rhombohedral Ti₂N₂ClBr (R3m); PET-OMat-S+D3(BJ) (machine-learned potential); volume of the unit cell (hexagonal axes, 18 atoms): 275.3 Å³; volume per atom: 15.30 Å³
orthorhombic SrPtH₄ (Immm); OFR2; volume of the unit cell (12 atoms): 143.4 Å³
monoclinic Sb₂O₅ (C2/c); r2SCAN+D4; volume of the unit cell: 320.0 Å³; number of atoms in the cell: 28
orthorhombic Ag₂CdZrSSe₃ (Amm2); r2SCAN; volume of the unit cell: 873.2 Å³; number of atoms in the cell: 32
trigonal CaZn₇O₈ (P3m1); r2SCAN; volume of the unit cell (Z = 1): 198.2 Å³
monoclinic TaGeSi (Cm); LDA; volume of the unit cell (Z = 6): 268.7 Å³
hexagonal CaAl₂P₂ (P6₃/mmc); r2SCAN+rVV10; volume of the unit cell: 211.4 Å³; number of formula units Z: 2; volume per atom: 21.14 Å³
monoclinic LiSr₂Al(CN₂)₄ (C2/c); r2SCAN; volume of the unit cell (Z = 4): 907.5 Å³
Mg6Au5As (Immm); r2SCAN; volume of the unit cell: 426.5 Å³; number of atoms in the cell: 24
cubic Zr₃GeO₈ (P4̄3m); LDA; volume of the unit cell (Z = 1): 125.7 Å³; volume per atom: 10.48 Å³
tetragonal Ba₂CaWO₆ (I4/m); PBEsol; volume of the unit cell: 293.1 Å³; number of formula units Z: 2; volume per atom: 14.66 Å³
trigonal MgHg₇S₅Se₃ (P3m1); PBEsol; volume of the unit cell: 422.5 Å³; number of atoms in the cell: 16
Ba3RuFe2O9 (P-3m1); HSE06; volume of the unit cell (15 atoms): 189.8 Å³; volume per atom: 12.65 Å³
hexagonal Th₅Sb₃ (P6₃/mcm); PBEsol; volume of the unit cell: 471.1 Å³; number of atoms in the cell: 16; volume per atom: 29.44 Å³
hexagonal ZrMoN₂ (P6̄m2); PBEsol; volume of the unit cell (4 atoms): 42.79 Å³; volume per atom: 10.70 Å³
tetragonal MnNi₆Pt (P4/mmm); MACE-MPA-0 (machine-learned potential); volume of the unit cell (Z = 1): 94.53 Å³; volume per atom: 11.82 Å³
LaTeCl (P4/nmm); MS1; volume of the unit cell (Z = 2): 173.5 Å³; volume per atom: 28.92 Å³
tetragonal NaTbO₂ (I4₁/amd); PBEsol; volume of the unit cell (16 atoms): 218.2 Å³
tetragonal HfV₂Mn₃ (P4/mmm); r2SCAN (remark: doubtful); volume of the unit cell: 89.85 Å³; number of atoms in the cell: 6; volume per atom: 14.97 Å³
rhombohedral PbSnPBi (R3m); PET-MAD-S 1.6 (machine-learned potential) (remark: doubtful: it relaxed to a cell whose proportions differ from the given one's by over 8%); volume of the unit cell (hexagonal axes, Z = 3): 431.8 Å³; volume per atom: 35.99 Å³
tetragonal LaFe₂Ge₂ (I4/mmm); r2SCAN; volume of the unit cell: 171.7 Å³; number of atoms in the cell: 10
monoclinic Cs₂RbInI₄ (P2/m); PET-OMat-S+D3(BJ) (machine-learned potential); volume of the unit cell (Z = 1): 405.4 Å³
cubic ScRh₃B (Pm3̄m); PBE; volume of the unit cell (Z = 1): 69.89 Å³
monoclinic La₁₅BiMo₈O₄₈ (Cm); HSE06; volume of the unit cell: 2318 Å³; number of formula units Z: 2
tetragonal NbMn₂Pd₉ (P4/mmm); r2SCAN; volume of the unit cell: 180.5 Å³; number of formula units Z: 1
tetragonal LiScAgSi₂ (I4̄m2); r2SCAN; volume of the unit cell (10 atoms): 164.4 Å³
tetragonal HfTaW₂Ge₂ (P4mm); MS-B86bl; volume of the unit cell: 100.1 Å³; number of atoms in the cell: 6; volume per atom: 16.69 Å³
argutite (GeO₂); SCAN+rVV10; volume of the unit cell: 55.73 Å³; number of atoms in the cell: 6
tetragonal FrLiMgTe₂ (I4̄m2); r2SCAN; volume of the unit cell (Z = 2): 349.2 Å³
B20 CoSi (P2₁3); r2SCAN; volume of the unit cell (8 atoms): 84.20 Å³; volume per atom: 10.53 Å³
tetragonal InAlP₂ (P4̄m2); PET-MAD-S 1.6 (machine-learned potential); volume of the unit cell: 183.9 Å³; number of formula units Z: 2
trigonal InGeAsS (P3m1); HSE06+D3(BJ); volume of the unit cell (Z = 1): 95.91 Å³